Values from experiment

| compound | Sommerfeld coefficient [mJ/(mol K²)], experimental |
|---|---|
| CeAu2Si2 | 21 |
| V | 9 |
| PrOs4Sb12 | 500 |
| UBe13 (from data above 7.5 K; Cp/T rises strongly at lower temperature) | 185 |
| Ni0.3333TiS2 | 10 |
| In (tetragonal) | 1.63 |
| Na0.3CoO2(H2O)1.3 (normal state, sample aged 5 days) | 15.7 |
| U3Au3Sn4 (I-43d, polycrystal, Y3Au3Sb4 type, C/T extrapolated to 0 K including low-temperature upturn) | 840 |
| Ni (Fm-3m, fcc) | 7.02 |
| Yb | 2.9 |
| Na (bcc) | 1.5 |
| CeRu2Ge2 | 20 |